Calculated properties

* Ga2NP in P3m1: DFT-PBE unit cell volume (Z = 1) 64.54 Å³